Simulation summary

formula & symmetry & theory & result \\
\hline
Ac2NiCoO6 & #148 & r2SCAN+U & E_hull 0.0 meV atom⁻¹; crystal density 9.26 g/cm3; formation enthalpy with spin-orbit coupling -2.520 eV per atom \\
CsTlTcFCl5 & #44 & r2SCAN+SOC & cell volume per atom 27.4 A^3/atom \\